CeMn2SnO6 (R3)
functional: r2SCAN+U
mean Bader charge (Ce): 2.39 e
mean Bader charge (Mn): 1.52 e
mean Bader charge (Sn): 2.55 e
mean Bader charge (O): -1.33 e